DFT results

crystal & symmetry & case & method & net magnetic moment of the vacancy supercell relative to the pristine supercell [Bohr magnetons] \\
\hline
Pt$_6$MnCr & No. 123 & neutral Mn vacancy & r2SCAN & 5.19 \\